{"formula": "monoclinic Al3 Mo1", "sg": "#12", "xc": "r2SCAN", "E above hull [meV/atom]": 0.0, "cohesive energy per atom [eV atom⁻¹]": 4.46, "density of states at the Fermi level [per eV per atom]": 0.02, "bare electronic specific heat coefficient γ [mJ/(mol K²)]": 0.24, "D_calc [g/cm^3]": 4.91}
{"formula": "orthorhombic Pd3 Rh3 V2", "sg": "#47", "xc": "r2SCAN", "E above hull [meV/atom]": 76, "cohesive energy per atom [eV atom⁻¹]": 5.02, "density of states at the Fermi level [per eV per atom]": 0.93, "bare electronic specific heat coefficient γ [mJ/(mol K²)]": 17.44, "D_calc [g/cm^3]": 10.83}
{"formula": "tetragonal Ga4 Ni1 Ti5", "sg": "#123", "xc": "r2SCAN", "E above hull [meV/atom]": 49, "cohesive energy per atom [eV atom⁻¹]": 4.43, "density of states at the Fermi level [per eV per atom]": 0.68, "bare electronic specific heat coefficient γ [mJ/(mol K²)]": 15.9, "D_calc [g/cm^3]": 6.38}
{"formula": "rhombohedral Pd3 Rh1 Se8", "sg": "#166", "xc": "r2SCAN+rVV10", "E above hull [meV/atom]": 53, "cohesive energy per atom [eV atom⁻¹]": 3.72, "density of states at the Fermi level [per eV per atom]": 0.30, "bare electronic specific heat coefficient γ [mJ/(mol K²)]": 8.6, "D_calc [g/cm^3]": 6.79}
{"formula": "tetragonal Co1 Ir1 Pt1 Rh1", "sg": "#99", "xc": "r2SCAN", "E above hull [meV/atom]": 51, "cohesive energy per atom [eV atom⁻¹]": 5.77, "density of states at the Fermi level [per eV per atom]": 1.03, "bare electronic specific heat coefficient γ [mJ/(mol K²)]": 9.68, "D_calc [g/cm^3]": 16.75, "formation energy with SOC [eV atom⁻¹]": -0.034}
{"formula": "tetragonal Ir4 Pt5 Rh4", "sg": "#87", "xc": "r2SCAN", "E above hull [meV/atom]": 20, "cohesive energy per atom [eV atom⁻¹]": 6.06, "density of states at the Fermi level [per eV per atom]": 1.24, "bare electronic specific heat coefficient γ [mJ/(mol K²)]": 38.0, "D_calc [g/cm^3]": 19.05, "formation energy with SOC [eV atom⁻¹]": -0.017}
{"formula": "cubic Bi1 La12 Rh6", "sg": "#204", "xc": "r2SCAN", "E above hull [meV/atom]": 24, "cohesive energy per atom [eV atom⁻¹]": 5.01, "density of states at the Fermi level [per eV per atom]": 0.57, "bare electronic specific heat coefficient γ [mJ/(mol K²)]": 25.5, "D_calc [g/cm^3]": 7.31, "formation energy with SOC [eV atom⁻¹]": -0.688}
{"formula": "tetragonal Ir3 Rh1 Sb4 Sr2", "sg": "#115", "xc": "r2SCAN", "E above hull [meV/atom]": 2, "cohesive energy per atom [eV atom⁻¹]": 4.71, "density of states at the Fermi level [per eV per atom]": 0.42, "bare electronic specific heat coefficient γ [mJ/(mol K²)]": 9.9, "D_calc [g/cm^3]": 10.05, "formation energy with SOC [eV atom⁻¹]": -0.634}
{"formula": "triclinic C20H20AsF6O4S12", "sg": "#2", "xc": "r2SCAN+rVV10", "E above hull [meV/atom]": 246, "cohesive energy per atom [eV atom⁻¹]": 4.42, "density of states at the Fermi level [per eV per atom]": 0.08, "bare electronic specific heat coefficient γ [mJ/(mol K²)]": 12.0, "D_calc [g/cm^3]": 2.03}
{"formula": "orthorhombic Cu1 Pd14 Te1", "sg": "#38", "xc": "r2SCAN", "E above hull [meV/atom]": 35, "cohesive energy per atom [eV atom⁻¹]": 4.03, "density of states at the Fermi level [per eV per atom]": 1.15, "bare electronic specific heat coefficient γ [mJ/(mol K²)]": 43.5, "D_calc [g/cm^3]": 11.52, "formation energy with SOC [eV atom⁻¹]": -0.056}
{"formula": "infinite-layer barium cuprate (BaCuO2)", "xc": "r2SCAN", "E above hull [meV/atom]": 66, "cohesive energy per atom [eV atom⁻¹]": 4.70, "density of states at the Fermi level [per eV per atom]": 0.09, "bare electronic specific heat coefficient γ [mJ/(mol K²)]": 0.84, "D_calc [g/cm^3]": 6.41}
{"formula": "monoclinic Ba1 In9 Mg3", "sg": "#12", "xc": "r2SCAN", "E above hull [meV/atom]": 50, "cohesive energy per atom [eV atom⁻¹]": 2.43, "density of states at the Fermi level [per eV per atom]": 0.40, "bare electronic specific heat coefficient γ [mJ/(mol K²)]": 12.2, "D_calc [g/cm^3]": 6.06}
{"formula": "orthorhombic Cu2 Ge1", "sg": "#62", "xc": "r2SCAN", "E above hull [meV/atom]": 117, "cohesive energy per atom [eV atom⁻¹]": 3.77, "density of states at the Fermi level [per eV per atom]": 0.29, "bare electronic specific heat coefficient γ [mJ/(mol K²)]": 2.04, "D_calc [g/cm^3]": 8.36}
{"formula": "cubic Ag4 Au1 La1", "sg": "#216", "xc": "r2SCAN", "E above hull [meV/atom]": 44, "cohesive energy per atom [eV atom⁻¹]": 3.41, "density of states at the Fermi level [per eV per atom]": 0.42, "bare electronic specific heat coefficient γ [mJ/(mol K²)]": 6.00, "D_calc [g/cm^3]": 10.51, "formation energy with SOC [eV atom⁻¹]": -0.276}
{"formula": "orthorhombic Fe6 Pd1 Pt5", "sg": "#71", "xc": "r2SCAN", "E above hull [meV/atom]": 1, "cohesive energy per atom [eV atom⁻¹]": 5.35, "density of states at the Fermi level [per eV per atom]": 0.62, "bare electronic specific heat coefficient γ [mJ/(mol K²)]": 17.6, "D_calc [g/cm^3]": 14.14, "formation energy with SOC [eV atom⁻¹]": -0.295}
{"formula": "monoclinic Ga1 Sc2 Sn1", "sg": "#11", "xc": "r2SCAN", "E above hull [meV/atom]": 26, "cohesive energy per atom [eV atom⁻¹]": 4.22, "density of states at the Fermi level [per eV per atom]": 0.67, "bare electronic specific heat coefficient γ [mJ/(mol K²)]": 6.36, "D_calc [g/cm^3]": 5.30, "formation energy with SOC [eV atom⁻¹]": -0.683}
{"formula": "BaCa2Al", "sg": "P4mm", "xc": "r2SCAN", "E above hull [meV/atom]": 75, "cohesive energy per atom [eV atom⁻¹]": 2.53, "density of states at the Fermi level [per eV per atom]": 0.64, "bare electronic specific heat coefficient γ [mJ/(mol K²)]": 6.04, "D_calc [g/cm^3]": 2.60}
{"formula": "orthorhombic Ba7 Ge6", "sg": "#62", "xc": "r2SCAN", "E above hull [meV/atom]": 10, "cohesive energy per atom [eV atom⁻¹]": 3.58, "density of states at the Fermi level [per eV per atom]": 0.59, "bare electronic specific heat coefficient γ [mJ/(mol K²)]": 17.9, "D_calc [g/cm^3]": 5.06}
{"formula": "Rh2HfIn", "sg": "Fm-3m", "xc": "r2SCAN", "E above hull [meV/atom]": 23, "cohesive energy per atom [eV atom⁻¹]": 5.76, "density of states at the Fermi level [per eV per atom]": 0.67, "bare electronic specific heat coefficient γ [mJ/(mol K²)]": 6.28, "D_calc [g/cm^3]": 12.42, "formation energy with SOC [eV atom⁻¹]": -0.851}
{"formula": "orthorhombic C4 Co1 Y2", "sg": "#72", "xc": "r2SCAN", "E above hull [meV/atom]": 30, "cohesive energy per atom [eV atom⁻¹]": 6.57, "density of states at the Fermi level [per eV per atom]": 0.21, "bare electronic specific heat coefficient γ [mJ/(mol K²)]": 3.43, "D_calc [g/cm^3]": 5.24}
{"formula": "trigonal Ni1 Sb2 Zn1", "sg": "#164", "xc": "r2SCAN", "E above hull [meV/atom]": 67, "cohesive energy per atom [eV atom⁻¹]": 2.93, "density of states at the Fermi level [per eV per atom]": 0.38, "bare electronic specific heat coefficient γ [mJ/(mol K²)]": 3.60, "D_calc [g/cm^3]": 7.76, "formation energy with SOC [eV atom⁻¹]": -0.123}
{"formula": "cubic Ag2 In1 Sm1", "sg": "#225", "xc": "r2SCAN", "E above hull [meV/atom]": 0.0, "density of states at the Fermi level [per eV per atom]": 0.32, "bare electronic specific heat coefficient γ [mJ/(mol K²)]": 3.04, "D_calc [g/cm^3]": 9.22}
{"formula": "orthorhombic Cu4 Ge4 Sc3", "sg": "#71", "xc": "r2SCAN", "E above hull [meV/atom]": 0.0, "cohesive energy per atom [eV atom⁻¹]": 4.54, "density of states at the Fermi level [per eV per atom]": 0.20, "bare electronic specific heat coefficient γ [mJ/(mol K²)]": 5.1, "D_calc [g/cm^3]": 6.52}
{"formula": "tetragonal Al8 Ho1 Mn4", "sg": "#139", "xc": "r2SCAN", "E above hull [meV/atom]": 0.0, "density of states at the Fermi level [per eV per atom]": 0.29, "bare electronic specific heat coefficient γ [mJ/(mol K²)]": 9.0, "D_calc [g/cm^3]": 4.99, "net magnetic moment excluding 4f moments [μB per formula unit]": 0.00}
{"formula": "MnFeP2", "sg": "P21/m", "xc": "r2SCAN", "E above hull [meV/atom]": 18, "cohesive energy per atom [eV atom⁻¹]": 4.15, "density of states at the Fermi level [per eV per atom]": 0.30, "bare electronic specific heat coefficient γ [mJ/(mol K²)]": 2.84, "D_calc [g/cm^3]": 6.06}
{"formula": "orthorhombic Pt2 Sr3 Zn3", "sg": "#63", "xc": "r2SCAN", "E above hull [meV/atom]": 0.0, "cohesive energy per atom [eV atom⁻¹]": 3.29, "density of states at the Fermi level [per eV per atom]": 0.51, "bare electronic specific heat coefficient γ [mJ/(mol K²)]": 9.60, "D_calc [g/cm^3]": 7.17, "formation energy with SOC [eV atom⁻¹]": -0.623}
{"formula": "monoclinic Co2 Mn1 Se4", "sg": "#12", "xc": "r2SCAN", "E above hull [meV/atom]": 46, "cohesive energy per atom [eV atom⁻¹]": 3.72, "density of states at the Fermi level [per eV per atom]": 0.17, "bare electronic specific heat coefficient γ [mJ/(mol K²)]": 2.87, "D_calc [g/cm^3]": 6.39}
{"formula": "tetragonal Bi2 Mg1", "sg": "#129", "xc": "r2SCAN+rVV10", "E above hull [meV/atom]": 144, "cohesive energy per atom [eV atom⁻¹]": 2.33, "density of states at the Fermi level [per eV per atom]": 0.28, "bare electronic specific heat coefficient γ [mJ/(mol K²)]": 1.95, "D_calc [g/cm^3]": 8.00, "formation energy with SOC [eV atom⁻¹]": -0.013}
{"formula": "monoclinic Pd3 Y1 Zn9", "sg": "#12", "xc": "r2SCAN", "E above hull [meV/atom]": 49, "cohesive energy per atom [eV atom⁻¹]": 2.69, "density of states at the Fermi level [per eV per atom]": 0.36, "bare electronic specific heat coefficient γ [mJ/(mol K²)]": 11.0, "D_calc [g/cm^3]": 8.18}
{"formula": "orthorhombic Al1 Ga1 La2", "sg": "#38", "xc": "r2SCAN", "E above hull [meV/atom]": 21, "cohesive energy per atom [eV atom⁻¹]": 4.13, "density of states at the Fermi level [per eV per atom]": 0.70, "bare electronic specific heat coefficient γ [mJ/(mol K²)]": 6.64, "D_calc [g/cm^3]": 5.39}
{"formula": "tetragonal Ni4 S1", "sg": "#114", "xc": "r2SCAN", "E above hull [meV/atom]": 106, "cohesive energy per atom [eV atom⁻¹]": 4.42, "density of states at the Fermi level [per eV per atom]": 0.72, "bare electronic specific heat coefficient γ [mJ/(mol K²)]": 8.50, "D_calc [g/cm^3]": 8.14}
{"formula": "tetragonal Li1 Pt4 Si3 Sr2", "sg": "#115", "xc": "r2SCAN", "E above hull [meV/atom]": 20, "cohesive energy per atom [eV atom⁻¹]": 5.16, "density of states at the Fermi level [per eV per atom]": 0.50, "bare electronic specific heat coefficient γ [mJ/(mol K²)]": 11.8, "D_calc [g/cm^3]": 9.48, "formation energy with SOC [eV atom⁻¹]": -0.946}